DFT results

Compound	Space group	Functional	Result
monoclinic Cd2FeI6	C2/m, No. 12	r2SCAN+U+rVV10	in-plane conduction-band effective mass 1.1 m0; conduction-band density-of-states effective mass 2.7 m0; effective density of states in the conduction band at 300 K 1.1e+20 cm^-3; energy separation to the next conduction band of the same spin 0.20 eV; effective mass of a hole (m*_h) 2.0 m0; hole mass m_h along the layers 1.4 m0
monoclinic AgZnBr3	C2/m, No. 12	r2SCAN+rVV10	in-plane conduction-band effective mass 0.31 m0; conduction-band density-of-states effective mass 0.29 m0; effective density of states in the conduction band at 300 K 4e+18 cm^-3; energy of the next conduction band above the lowest one 1.31 eV; effective mass of a hole (m*_h) 1.8 m0; hole mass m_h along the layers 1.2 m0
monoclinic C4H6ClN3Zn	P2_1/c, No. 14	r2SCAN+rVV10	in-plane conduction-band effective mass 3.7 m0; conduction-band density-of-states effective mass 4.0 m0; effective density of states in the conduction band at 300 K 2e+20 cm^-3; energy of the next conduction band above the lowest one 0.00 eV; effective mass of a hole (m*_h) 13 m0; hole mass m_h along the layers 9.2 m0
Ga2AtBr	C2/m	r2SCAN+rVV10	in-plane conduction-band effective mass 0.34 m0; conduction-band density-of-states effective mass 0.46 m0; effective density of states in the conduction band at 300 K 7.7e+18 cm^-3; energy of the next conduction band above the lowest one 0.17 eV; effective mass of a hole (m*_h) 0.24 m0; hole mass m_h along the layers 0.16 m0
orthorhombic indium oxyfluoride	Pmmn, No. 59	r2SCAN+rVV10	in-plane conduction-band effective mass 0.28 m0; conduction-band density-of-states effective mass 0.29 m0; effective density of states in the conduction band at 300 K 4e+18 cm^-3; energy of the next conduction band above the lowest one 3.89 eV; effective mass of a hole (m*_h) 1.7 m0; hole mass m_h along the layers 1.2 m0
PbLaO2(NO3)	Cm	r2SCAN+rVV10	in-plane conduction-band effective mass 3.2 m0; conduction-band density-of-states effective mass 5.4 m0; effective density of states in the conduction band at 300 K 3.2e+20 cm^-3; energy of the next conduction band above the lowest one 1.34 eV; effective mass of a hole (m*_h) 2.4 m0; hole mass m_h along the layers 1.7 m0
monoclinic Zn2(O2)F4	C2/m, No. 12	r2SCAN+rVV10	in-plane conduction-band effective mass 4.4 m0; conduction-band density-of-states effective mass 7.1 m0; effective density of states in the conduction band at 300 K 4.8e+20 cm^-3; energy separation to the next conduction band of the same spin 0.28 eV; effective mass of a hole (m*_h) 12 m0; hole mass m_h along the layers 7.8 m0
YGaTe3	Ama2	r2SCAN+rVV10	in-plane conduction-band effective mass 0.24 m0; conduction-band density-of-states effective mass 0.33 m0; effective density of states in the conduction band at 300 K 4.9e+18 cm^-3; energy of the next conduction band above the lowest one 0.35 eV; effective mass of a hole (m*_h) 0.40 m0; hole mass m_h along the layers 0.29 m0
C4H14Al2N2O10P2	P21/c	r2SCAN+rVV10	in-plane conduction-band effective mass 0.65 m0; conduction-band density-of-states effective mass 0.74 m0; effective density of states in the conduction band at 300 K 1.6e+19 cm^-3; energy of the next conduction band above the lowest one 1.05 eV; effective mass of a hole (m*_h) 6.3 m0; hole mass m_h along the layers 9.0 m0
monoclinic Sn2Te5	C2/m, No. 12	r2SCAN+rVV10	in-plane conduction-band effective mass 0.30 m0; conduction-band density-of-states effective mass 0.20 m0; effective density of states in the conduction band at 300 K 2.3e+18 cm^-3; energy of the next conduction band above the lowest one 0.68 eV; effective mass of a hole (m*_h) 0.11 m0; hole mass m_h along the layers 0.17 m0
orthorhombic TlOBr	Pmmn, No. 59	r2SCAN+rVV10	in-plane conduction-band effective mass 0.21 m0; conduction-band density-of-states effective mass 0.21 m0; effective density of states in the conduction band at 300 K 2.4e+18 cm^-3; energy of the next conduction band above the lowest one 2.31 eV; effective mass of a hole (m*_h) 1.5 m0; hole mass m_h along the layers 1.1 m0
KRe2O4F7	P2/c	r2SCAN+rVV10	in-plane conduction-band effective mass 4.3 m0; conduction-band density-of-states effective mass 5.8 m0; effective density of states in the conduction band at 300 K 3.5e+20 cm^-3; energy of the next conduction band above the lowest one 0.00 eV; effective mass of a hole (m*_h) 5.8 m0; hole mass m_h along the layers 11 m0
K2SiO2(OH)2·5H2O	P21	r2SCAN+rVV10	in-plane conduction-band effective mass 0.51 m0; conduction-band density-of-states effective mass 0.51 m0; effective density of states in the conduction band at 300 K 9.2e+18 cm^-3; energy of the next conduction band above the lowest one 1.04 eV; effective mass of a hole (m*_h) 12 m0; hole mass m_h along the layers 24 m0
monoclinic ErBiI6	C2, No. 5	r2SCAN+rVV10	in-plane conduction-band effective mass 1.9 m0; conduction-band density-of-states effective mass 2.6 m0; effective density of states in the conduction band at 300 K 1.1e+20 cm^-3; energy of the next conduction band above the lowest one 0.16 eV; effective mass of a hole (m*_h) 1.5 m0; hole mass m_h along the layers 1.5 m0
Ho2Te5O13	P-1	r2SCAN+rVV10	in-plane conduction-band effective mass 1.5 m0; conduction-band density-of-states effective mass 1.3 m0; effective density of states in the conduction band at 300 K 3.7e+19 cm^-3; energy of the next conduction band above the lowest one 0.17 eV; effective mass of a hole (m*_h) 2.4 m0; hole mass m_h along the layers 3.0 m0